Calculated properties

When InGa14Al (Amm2) is calculated with r2SCAN, the average Bader volume per In atom is 21.2 Å³, the average Bader volume per Ga atom is 18.3 Å³ and the average Bader volume per Al atom is 15.1 Å³.
When cubic Zr₂FeIr (#225) is calculated with r2SCAN + spin-orbit coupling, the local orbital moment on Zr for spin quantisation along the a axis is -0.021 μB, the local orbital moment on Fe for spin quantisation along the a axis is 0.013 μB and the local orbital moment on Ir for spin quantisation along the a axis is 0.031 μB.
When Ni2Pt3Cu3 (Immm) is calculated with r2SCAN, the DOS at E_F is 0.71 per eV per atom.
We ran r2SCAN+rVV10 on monoclinic BaYMnTe₄ (#11) (remark: has imaginary modes) and found that its wavenumber of the most imaginary phonon mode is -15 1/cm.
We ran optB86b-vdW on tetragonal HfTaSe (#129) and found that its exfoliation energy is 35.4 meV/Å².
When monoclinic Ba₅Co₅O₁₃F (#9) is calculated with r2SCAN+U, the n(Ba 5p) per atom summed over filled states is 5.9, the barycentre of the filled part of the Ba 5p band referenced to the valence band edge E_v is -11.01 eV, the n(Co 3d) per atom summed over filled states is 6.8, the barycentre of the filled part of the Co 3d band referenced to the valence band edge E_v is -4.48 eV, the n(O 2p) per atom summed over filled states is 5.2 and the barycentre of the filled part of the O 2p band referenced to the valence band edge E_v is -2.52 eV.
We ran r2SCAN on a neutral O vacancy in LaBiO4 (C2/c) (site 8f at 0.16 0.29 0.66, O-rich) and found that its unrelaxed formation energy E_f is 2.28 eV and its change in total magnetic moment is 0.0 μB.
When InGa5As6 (P31m) (-1.5% uniaxial strain along [11-20]) is calculated with HSE06, the mean atomic volume is 23.6 Å^3/atom.
We ran PBEsol on tetragonal Zr₃PbO₈ (#121) and found that its elastic stiffness coefficient c44 is 22.17 GPa, its ν (Hill average) is 0.377, its longitudinal sound speed in the polycrystalline material is 5.796 km s⁻¹, its v_t (polycrystal) is 2.576 km s⁻¹ and its Debye characteristic temperature from elastic data is 382.5 K.
We ran HSE06 on a chemically disordered alloy of In₀.₂₅Ga₀.₇₅TaO₄ (#13) and found that its conduction band edge near k = (0.29, 0.49, 0.35) relative to the VBM is 5.39 eV and its E_c(k) − E_VBM at zone-boundary k = (0, 0.5, 0) is 5.59 eV.
We ran r2SCAN+rVV10 on BaCa3Te4 (P63/mmc) (at 300 K) and found that its ω at 50% κ_ph accumulation (100 nm grains) is 59 1/cm and its ω at 90% κ_ph accumulation (100 nm grains) is 96 1/cm.
We ran r2SCAN+rVV10 on monoclinic K₂TiSb₂Se₆ (#12) and found that its hole effective mass along the b axis is 0.12 mₑ, its a-axis hole mass m_h,a is 0.24 mₑ and its effective hole mass along the ab-plane normal is 4.6 mₑ.